First-principles data

Ba3Pt8Sn (space group R3m, no. 160) by r2SCAN -> plasma frequency 3.03 eV, rms Fermi velocity 3.73 ×10⁵ m/s, resistivity times mean free path 22.2 ×10⁻¹⁶ Ω m², lowest plasma frequency 2.58 eV, highest plasma frequency 3.23 eV, resistivity times mean free path along best axis 19.7 ×10⁻¹⁶ Ω m²
ordered Zr0.5Ti0.5Si (space group P2_1/m, no. 11) by r2SCAN -> plasma frequency 2.56 eV, rms Fermi velocity 4.16 ×10⁵ m/s, resistivity times mean free path 32.3 ×10⁻¹⁶ Ω m², lowest plasma frequency 2.52 eV, highest plasma frequency 2.58 eV, resistivity times mean free path along best axis 30.6 ×10⁻¹⁶ Ω m²
AsInNi5 (space group P4/mmm, no. 123) by r2SCAN -> plasma frequency 2.84 eV, rms Fermi velocity 4.78 ×10⁵ m/s, resistivity times mean free path 31.3 ×10⁻¹⁶ Ω m², lowest plasma frequency 2.67 eV, highest plasma frequency 3.14 eV, resistivity times mean free path along best axis 24.7 ×10⁻¹⁶ Ω m²
CaRhSrZn (space group R3m, no. 160) by r2SCAN+rVV10 -> plasma frequency 4.22 eV, rms Fermi velocity 5.26 ×10⁵ m/s, resistivity times mean free path 15.8 ×10⁻¹⁶ Ω m², lowest plasma frequency 3.98 eV, highest plasma frequency 4.33 eV, resistivity times mean free path along best axis 15.0 ×10⁻¹⁶ Ω m²
CaIr3Sn2 (space group P6/mmm, no. 191) by r2SCAN -> plasma frequency 5.08 eV, rms Fermi velocity 6.43 ×10⁵ m/s, resistivity times mean free path 14.2 ×10⁻¹⁶ Ω m², lowest plasma frequency 2.69 eV, highest plasma frequency 7.94 eV, resistivity times mean free path along best axis 6.37 ×10⁻¹⁶ Ω m²
F2I2Ni (space group Cmmm, no. 65) by r2SCAN+U+rVV10 -> plasma frequency 4.53 eV, rms Fermi velocity 5.09 ×10⁵ m/s, resistivity times mean free path 16.3 ×10⁻¹⁶ Ω m², lowest plasma frequency 2.25 eV, highest plasma frequency 7.16 eV, resistivity times mean free path along best axis 8.34 ×10⁻¹⁶ Ω m²
AuMg4Sn2 (space group Cmmm, no. 65) by r2SCAN -> plasma frequency 5.56 eV, rms Fermi velocity 8.49 ×10⁵ m/s, resistivity times mean free path 14.4 ×10⁻¹⁶ Ω m², lowest plasma frequency 4.91 eV, highest plasma frequency 6.55 eV, resistivity times mean free path along best axis 11.4 ×10⁻¹⁶ Ω m²
PaUSbN2 (space group I4mm) by r2SCAN -> plasma frequency 0.45 eV, rms Fermi velocity 1.31 ×10⁵ m/s, resistivity times mean free path 366 ×10⁻¹⁶ Ω m², lowest plasma frequency 0.24 eV, highest plasma frequency 0.52 eV, resistivity times mean free path along best axis 279 ×10⁻¹⁶ Ω m²
Pd4Sb (space group I4/m, no. 87) by r2SCAN -> plasma frequency 5.80 eV, rms Fermi velocity 6.68 ×10⁵ m/s, resistivity times mean free path 10.2 ×10⁻¹⁶ Ω m², lowest plasma frequency 5.64 eV, highest plasma frequency 5.88 eV, resistivity times mean free path along best axis 9.69 ×10⁻¹⁶ Ω m²
La2RhGe3 (space group P6/mmm) by r2SCAN -> plasma frequency 2.67 eV, rms Fermi velocity 3.46 ×10⁵ m/s, resistivity times mean free path 25.7 ×10⁻¹⁶ Ω m², lowest plasma frequency 2.40 eV, highest plasma frequency 3.13 eV, resistivity times mean free path along best axis 18.5 ×10⁻¹⁶ Ω m²
O12Rb2Te3Y (space group R-3m, no. 166) by r2SCAN -> plasma frequency 1.05 eV, rms Fermi velocity 1.46 ×10⁵ m/s, resistivity times mean free path 66.2 ×10⁻¹⁶ Ω m², lowest plasma frequency 0.79 eV, highest plasma frequency 1.44 eV, resistivity times mean free path along best axis 36.9 ×10⁻¹⁶ Ω m²
Ba3Sr2Ca3 (space group Immm) by r2SCAN -> plasma frequency 1.50 eV, rms Fermi velocity 3.01 ×10⁵ m/s, resistivity times mean free path 71.5 ×10⁻¹⁶ Ω m², lowest plasma frequency 1.29 eV, highest plasma frequency 1.76 eV, resistivity times mean free path along best axis 55.2 ×10⁻¹⁶ Ω m²
Al8Zn (space group I4/mmm, no. 139) by r2SCAN -> plasma frequency 10.65 eV, rms Fermi velocity 14.6 ×10⁵ m/s, resistivity times mean free path 6.68 ×10⁻¹⁶ Ω m², lowest plasma frequency 10.51 eV, highest plasma frequency 10.92 eV, resistivity times mean free path along best axis 6.31 ×10⁻¹⁶ Ω m²
AgLaZn (space group Pnma, no. 62) by r2SCAN -> plasma frequency 3.24 eV, rms Fermi velocity 3.97 ×10⁵ m/s, resistivity times mean free path 20.7 ×10⁻¹⁶ Ω m², lowest plasma frequency 2.72 eV, highest plasma frequency 3.55 eV, resistivity times mean free path along best axis 18.5 ×10⁻¹⁶ Ω m²
Ge2LaPdRh (space group P4/nmm, no. 129) by r2SCAN -> plasma frequency 4.44 eV, rms Fermi velocity 5.01 ×10⁵ m/s, resistivity times mean free path 13.0 ×10⁻¹⁶ Ω m², lowest plasma frequency 2.91 eV, highest plasma frequency 5.04 eV, resistivity times mean free path along best axis 10.2 ×10⁻¹⁶ Ω m²
Na3NpS6U2 (space group C2/m, no. 12) by r2SCAN -> plasma frequency 0.97 eV, rms Fermi velocity 3.24 ×10⁵ m/s, resistivity times mean free path 192 ×10⁻¹⁶ Ω m², lowest plasma frequency 0.22 eV, highest plasma frequency 1.29 eV, resistivity times mean free path along best axis 105 ×10⁻¹⁶ Ω m²
ZrPd2Pt8 (space group C2/m) by r2SCAN -> plasma frequency 3.19 eV, rms Fermi velocity 2.23 ×10⁵ m/s, resistivity times mean free path 12.9 ×10⁻¹⁶ Ω m², lowest plasma frequency 3.08 eV, highest plasma frequency 3.30 eV, resistivity times mean free path along best axis 12.2 ×10⁻¹⁶ Ω m²
TaNb2W2Mo4 (space group C2/m) by r2SCAN -> plasma frequency 6.95 eV, rms Fermi velocity 8.00 ×10⁵ m/s, resistivity times mean free path 8.61 ×10⁻¹⁶ Ω m², lowest plasma frequency 6.64 eV, highest plasma frequency 7.34 eV, resistivity times mean free path along best axis 7.84 ×10⁻¹⁶ Ω m²
OSc2Y2 (space group P4/mmm, no. 123) by r2SCAN -> plasma frequency 3.34 eV, rms Fermi velocity 3.01 ×10⁵ m/s, resistivity times mean free path 13.7 ×10⁻¹⁶ Ω m², lowest plasma frequency 3.17 eV, highest plasma frequency 3.66 eV, resistivity times mean free path along best axis 11.6 ×10⁻¹⁶ Ω m²
CuMg3Pd (space group Cmcm, no. 63) by r2SCAN -> plasma frequency 7.16 eV, rms Fermi velocity 10.4 ×10⁵ m/s, resistivity times mean free path 10.2 ×10⁻¹⁶ Ω m², lowest plasma frequency 6.70 eV, highest plasma frequency 7.41 eV, resistivity times mean free path along best axis 9.55 ×10⁻¹⁶ Ω m²
Ba2ZnGa3 (space group Fmmm) by r2SCAN -> plasma frequency 2.99 eV, rms Fermi velocity 4.02 ×10⁵ m/s, resistivity times mean free path 26.8 ×10⁻¹⁶ Ω m², lowest plasma frequency 1.32 eV, highest plasma frequency 3.59 eV, resistivity times mean free path along best axis 19.0 ×10⁻¹⁶ Ω m²
Y4In3Al (space group P4/mmm) by r2SCAN -> plasma frequency 3.50 eV, rms Fermi velocity 5.40 ×10⁵ m/s, resistivity times mean free path 25.1 ×10⁻¹⁶ Ω m², lowest plasma frequency 2.88 eV, highest plasma frequency 3.77 eV, resistivity times mean free path along best axis 21.4 ×10⁻¹⁶ Ω m²
Sc12AgIn3 (space group P4/mmm) by r2SCAN -> plasma frequency 2.01 eV, rms Fermi velocity 2.11 ×10⁵ m/s, resistivity times mean free path 29.0 ×10⁻¹⁶ Ω m², lowest plasma frequency 1.81 eV, highest plasma frequency 2.10 eV, resistivity times mean free path along best axis 26.2 ×10⁻¹⁶ Ω m²
Ge4IrLa2Pt3 (space group P-4m2, no. 115) by r2SCAN -> plasma frequency 3.83 eV, rms Fermi velocity 4.30 ×10⁵ m/s, resistivity times mean free path 15.3 ×10⁻¹⁶ Ω m², lowest plasma frequency 1.88 eV, highest plasma frequency 4.49 eV, resistivity times mean free path along best axis 11.2 ×10⁻¹⁶ Ω m²
Y4Mg3Ag (space group P4/mmm) by r2SCAN -> plasma frequency 3.30 eV, rms Fermi velocity 3.85 ×10⁵ m/s, resistivity times mean free path 18.6 ×10⁻¹⁶ Ω m², lowest plasma frequency 3.29 eV, highest plasma frequency 3.30 eV, resistivity times mean free path along best axis 18.5 ×10⁻¹⁶ Ω m²
Cu3PdZn4 (space group I4/mmm, no. 139) by r2SCAN -> plasma frequency 7.61 eV, rms Fermi velocity 10.7 ×10⁵ m/s, resistivity times mean free path 9.35 ×10⁻¹⁶ Ω m², lowest plasma frequency 6.45 eV, highest plasma frequency 8.13 eV, resistivity times mean free path along best axis 8.17 ×10⁻¹⁶ Ω m²
FeCoRhPt (space group I-4m2) by r2SCAN -> plasma frequency 6.13 eV, rms Fermi velocity 5.81 ×10⁵ m/s, resistivity times mean free path 8.90 ×10⁻¹⁶ Ω m², lowest plasma frequency 5.96 eV, highest plasma frequency 6.21 eV, resistivity times mean free path along best axis 8.30 ×10⁻¹⁶ Ω m²
La4MgSn12 (space group Im-3m, no. 229) by r2SCAN -> plasma frequency 4.04 eV, rms Fermi velocity 6.11 ×10⁵ m/s, resistivity times mean free path 19.8 ×10⁻¹⁶ Ω m²
Ga3Ir2Sc2 (space group C2/m, no. 12) by r2SCAN -> plasma frequency 3.99 eV, rms Fermi velocity 4.73 ×10⁵ m/s, resistivity times mean free path 16.3 ×10⁻¹⁶ Ω m², lowest plasma frequency 3.57 eV, highest plasma frequency 4.57 eV, resistivity times mean free path along best axis 14.1 ×10⁻¹⁶ Ω m²
Ag4Au3Sn (space group Immm) by r2SCAN -> plasma frequency 7.08 eV, rms Fermi velocity 10.8 ×10⁵ m/s, resistivity times mean free path 10.9 ×10⁻¹⁶ Ω m², lowest plasma frequency 6.18 eV, highest plasma frequency 7.73 eV, resistivity times mean free path along best axis 9.16 ×10⁻¹⁶ Ω m²
P4Ru4Zr3 (space group Immm, no. 71) by r2SCAN -> plasma frequency 3.31 eV, rms Fermi velocity 3.98 ×10⁵ m/s, resistivity times mean free path 18.8 ×10⁻¹⁶ Ω m², lowest plasma frequency 2.36 eV, highest plasma frequency 3.97 eV, resistivity times mean free path along best axis 13.5 ×10⁻¹⁶ Ω m²
ZrTi4Ru5 (space group P4/mmm) by r2SCAN -> plasma frequency 4.37 eV, rms Fermi velocity 6.78 ×10⁵ m/s, resistivity times mean free path 17.9 ×10⁻¹⁶ Ω m², lowest plasma frequency 4.06 eV, highest plasma frequency 4.52 eV, resistivity times mean free path along best axis 17.1 ×10⁻¹⁶ Ω m²